Simulation summary

Q: What does HSE06 give for Pm1 S2 (P2_1/c, No. 14) (remark: 4f levels left out)?
A: The computed bandgap energy is 1.06 eV.

Q: What does r2SCAN give for C6 O1 Ta3 V6 (P-31m, No. 162) (spin polarization neglected)?
A: The computed bandgap energy is 0.00 eV.

Task: estimate the optPBE-vdW result for rhombohedral KNbO3 (strained +2.25% in shear between [11-20] and [1-100]).
Answer: computed bandgap energy 2.28 eV

Q: What does r²SCANh give for ThNiSn (F-43m)?
A: The computed bandgap energy is 0.79 eV.

Task: estimate the r²SCANh result for CuAgGeS2Te (Cm) (+3% biaxial strain in the (010) plane, other dimensions held).
Answer: computed bandgap energy 1.01 eV

Task: estimate the WC result for Mg1 Se3 Sr2 (Immm, No. 71) (fixed Ca2MgSe3 cell).
Answer: computed bandgap energy 1.88 eV

Q: What does HSE06 give for Hf2 S12 Sn1 V5 (P-1, No. 2)?
A: The computed bandgap energy is 0.74 eV.

Q: What does GW (G₀W₀@r²SCAN) give for B6 O18 Sc1 Sr6 Y1 (R-3, No. 148)?
A: The computed bandgap energy is 8.06 eV.